Crystal	Space group	Case	Functional	Complex binding energy (Cl_O^{•} + F_O^{•} ⇌ (Cl_O-F_O)^{••}, energy cost of separating the pair) [eV]
β-Ga2O3	C2/m	Cl on O's site next to F on O's site	PBE0	-0.22